Computed values

r2SCAN predicts that TiFeSi (space group Pnma) has an electron occupation of the 3d subshell per titanium atom of 3.0, a mean energy of the filled titanium 3d states measured from the Fermi level of -2.03 eV, an electron occupation of the 3d subshell per iron atom of 6.8, a mean energy of the filled iron 3d states measured from the Fermi level of -2.68 eV, an electron occupation of the 3p subshell per silicon atom of 3.2 and a mean energy of the filled silicon 3p states measured from the Fermi level of -3.65 eV. HSE06 predicts that Y2Cr2O7 (space group C2/m) has a calculated direct band gap of 3.57 eV. r2SCAN predicts that Fe5Rh2Pt5 (space group C2/m) has a net spin moment of 1.6 Bohr magnetons per atom. r2SCAN+U+rVV10 gives (NH3OH)2TiF6·2H2O (space group P21/c) a bulk-to-shear modulus ratio of 2.62, a longitudinal elastic wave velocity (vl) of 4.59 km/s, a shear wave velocity of 2.31 km/s, an average sound velocity of 2.59 km/s, a Debye temperature θD of 382 K and a minimum phonon thermal conductivity of 1.3 W m-1 K-1. r2SCAN predicts that a (010) slab of ordered Mg0.5Zn0.5O (space group Pmc21) has a surface energy per unit area of 1.2 J/m2. r2SCAN gives Au6Zn5Al (space group C2/m) an Au-5d N(EF) per eV per Au atom of 0.053, a Zn-3d N(EF) per eV per Zn atom of 0.004 and an Al-3p N(EF) per eV per Al atom of 0.28. PBEsol predicts that a (10-10) film of Ca3IrAl3Si2 (about 12 Å thick (on the ordered crystal's own axes), with Ba for the outermost Ca) has a D(E) averaged from about 0.2 eV below to about 0.2 eV above EF of 0.620 states/eV per atom. r2SCAN gives Mg4Cu2In5 (space group P2/m) an elastic constant C44 of 28.1 GPa, an elastic constant C55 of 22.6 GPa, an elastic constant C66 of 22.0 GPa, an elastic constant C15 of -8.5 GPa, an elastic constant C25 of 2.7 GPa and an elastic constant C35 of 0.4 GPa. r2SCAN+rVV10 predicts that C10H4Br4N2 (space group Cc) has an energy above hull (E_hull) of 294 meV per atom, a cohesive energy of the solid of 4.99 eV atom⁻¹ and a ρ_calc of 2.63 g cm⁻³. PBEsol predicts that MgFeF6 (space group R-3) (+0.8% biaxial strain in the (0001) plane) (remark: doubtful: two programs disagree under PBEsol) has a D(E) averaged from about 0.2 eV below to about 0.2 eV above EF of 0.561 states/eV per atom and a spin polarization P close to the Fermi level of 99.36 %. r2SCAN gives Cu3RuO6 (space group R-3) an elastic constant C11 of 268 GPa, an elastic constant C12 of 132 GPa, an elastic constant C13 of 127 GPa, an elastic constant C33 of 247 GPa, an elastic constant C44 of 77.7 GPa and an elastic constant C14 of -2.6 GPa. r2SCAN predicts that Ti5Pt4Ga (space group P4/mmm) (remark: metallic, and in good metals electrons carry most of the heat) has a bulk-to-shear modulus ratio of 1.92, a longitudinal elastic wave velocity (vl) of 5.16 km/s, a shear wave velocity of 2.86 km/s, an average sound velocity of 3.19 km/s, a Debye temperature θD of 381 K and a minimum phonon thermal conductivity of 0.98 W m-1 K-1. r2SCAN predicts that MgPd2Si (space group Pnma) has a mean atoms-in-molecules (AIM) charge on Mg of 1.62 e, a mean atoms-in-molecules (AIM) charge on Pd of -0.94 e and a mean atoms-in-molecules (AIM) charge on Si of 0.25 e. r2SCAN predicts that a (10-11) slab of ordered MnCoNiSn0.5Ge0.5 (space group R-3m) has an electron work function of 4.2 eV. PBEsol predicts that a neutral Ti vacancy in Ti2FeIr (space group P4/mmm) (32-atom cell) has an average outward movement of the atoms coordinating the defect site of -0.022 Å and a max. displacement of host atoms of 0.148 Å. HSE06+D3(BJ) predicts that NbMoSe3Te (space group P3m1) (biaxially strained by -2% in the (0001) plane) has a volume per atom of 20 A^3/atom.